Computed values

We ran r2SCAN+rVV10 on TaOCl2 in C2/m and found that its unit cell volume is 318.2 Å³ and its number of formula units Z is 4.
When TaPt in Pmma is calculated with hybrid DFT (HSE06), the conventional cell volume is 64.39 Å³ and the number of atoms in the cell is 4.
We ran DFT (r2SCAN) on CaPdBN in P4/nmm and found that its unit-cell volume (Z = 2) is 108.2 Å³.
We ran DFT (r2SCAN) on TiSiO4 in C2 and found that its unit cell volume is 420.1 Å³ and its number of atoms in the cell is 24.
When Na2SnTeO6 in P21/c is calculated with DFT (r2SCAN), the cell volume V is 228.2 Å³, the number of formula units Z is 2 and the volume per atom is 11.41 Å³.
We ran DFT (r2SCAN) on ye'elimite (Ca4Al6O12(SO4)) in I-43m and found that its unit cell volume is 749.5 Å³ and its number of formula units Z is 2.
When Zr3GeN in Cmcm is calculated with DFT (r2SCAN), the unit cell volume is 337.7 Å³ and the number of formula units Z is 4.
When Sc14Hf3Zn31 in P3m1 is calculated with DFT (r2SCAN), the volume of the conventional unit cell is 825.1 Å³ and the number of atoms in the cell is 48.
When RuSi in Immm is calculated with DFT (r2SCAN), the volume of the unit cell is 106.3 Å³ and the number of formula units Z is 4.
When Sc4FeAl3 in P4/mmm is calculated with DFT (r2SCAN), the unit cell volume is 149.0 Å³, the number of atoms in the cell is 8 and the volume per atom is 18.63 Å³.
When SbAsSe3 in R3m is calculated with r2SCAN+rVV10, the cell volume V (hexagonal axes, 15 atoms) is 375.9 Å³.
We ran SevenNet-0 (machine-learned potential) on HgZnS2 in P3m1 and found that its unit cell volume is 94.01 Å³, its number of formula units Z is 1 and its volume per atom is 23.50 Å³.
When Sr2LaScO5 in P21 is calculated with DFT (r2SCAN), the cell volume V is 558.4 Å³ and the number of atoms in the cell is 36.
When RbTlCa2F6 in Fm-3m is calculated with DFT (r2SCAN), the volume of the unit cell (40 atoms) is 703.2 Å³.
We ran MACE-MPA-0 (machine-learned potential) on Al5P3As2 in Imm2 and found that its unit cell volume is 433.7 Å³, its number of formula units Z is 2 and its volume per atom is 21.68 Å³.
We ran DFT (r2SCAN) on BaY2N2 in I4/mmm and found that its unit cell volume is 226.4 Å³ and its number of atoms in the cell is 10.
We ran DFT-PBEsol on GaAlWO6 in P-31c and found that its unit-cell volume (Z = 2) is 178.5 Å³.
We ran PET-MAD-S 1.6 (machine-learned potential) on Cu4Sc4Se7S in Imm2 and found that its unit cell volume is 759.5 Å³, its number of formula units Z is 2 and its volume per atom is 23.73 Å³.
We ran OFR2 on Ru and found that its volume of the unit cell is 26.76 Å³ and its number of atoms in the cell is 2.
We ran DFT (r2SCAN) on InNb3S6 in P-62m and found that its unit cell volume (Z = 1) is 207.9 Å³.
When B2 NiTi in Pm-3m is calculated with PET-OMat-S (machine-learned potential), the cell volume is 27.12 Å³ and the number of atoms in the cell is 2.
We ran DFT (r2SCAN) on LiPaRh2 in Fm-3m and found that its cell volume (Z = 4) is 272.2 Å³.
We ran optB86b-vdW on TaTe4 in P4/mcc and found that its unit cell volume is 294.6 Å³ and its number of formula units Z is 2.
When Ge4SiO4Te2Se4 in I-4 is calculated with DFT (r2SCAN), the unit cell volume is 883.8 Å³ and the number of atoms in the cell is 30.
When GaV3O9 in C2/c is calculated with hybrid DFT (HSE06), the unit cell volume (52 atoms) is 790.9 Å³ and the volume per atom is 15.21 Å³.
When Al2CuAgO4 in P-6m2 is calculated with DFT (LDA), the unit-cell volume is 81.42 Å³ and the number of atoms in the cell is 8.
When YAuSO in Cm is calculated with DFT (r2SCAN), the unit-cell volume (Z = 2) is 164.5 Å³.
When ZrN in P63/mmc is calculated with TPSS, the cell volume V (4 atoms) is 48.41 Å³ and the volume per atom is 12.10 Å³.
We ran PBE+D3(BJ) on AgAlO2 in P63/mmc and found that its unit cell volume (8 atoms) is 89.61 Å³.
When RaGe4O9 in P-6c2 is calculated with DFT (r2SCAN), the cell volume V (Z = 2) is 404.0 Å³ and the volume per atom is 14.43 Å³.
We ran WC on perovskite CaTiO3 in Pnma and found that its unit cell volume is 221.9 Å³ and its number of atoms in the cell is 20.
When LaSnO in P4/nmm is calculated with DFT-PBEsol, the cell volume V (Z = 2) is 135.9 Å³ and the volume per atom is 22.65 Å³.